Simulation summary

## FeAsS (P21/c), self-trapped hole
r²SCAN results
remark: no self-trapped carrier was found
trapping energy E_trap: 0.00 eV

## Fe(110)/monolayer arsenene junction
r2SCAN+rVV10 with HSE06 band edges results
remark: this method failed a lab check: a barrier's change between two contacts, against spectra
Schottky barrier to the conduction band: 0.787 eV
Schottky barrier to the valence band: 1.318 eV

## NaTiHfTe4 (Cm)
SevenNet-0 (machine-learned potential) results
E_form: -0.86 eV/atom

## MnSc2CrO6 (P21/c), at 600 K
r2SCAN+U results
frequency at 50% cumulative lattice thermal conductivity for 100 nm grains: 105 cm⁻¹
frequency at 90% cumulative lattice thermal conductivity for 100 nm grains: 377 cm⁻¹

## tetragonal SrHfO3 (I4/mcm), -1.5% uniaxial strain along [110]
HSE06+BSE results
binding energy of the lowest zero-momentum exciton: 0.518 eV
589 nm refractive index with excitonic contributions included: 2.133

## Sr2LaAg (#99)
r²SCAN results
ρ × λ (worst axis): 86.1 ×10⁻¹⁶ Ω m²
current spin polarization: -8 %

## Cu2ZnSnTeSe3 (#8), (20-1) slab, Te termination above 2 Cu
r2SCAN+rVV10 results
electron work function: 5.35 eV

## Y2Ti2Fe15 (#166)
r²SCAN results
volume: 14.2 Å³/atom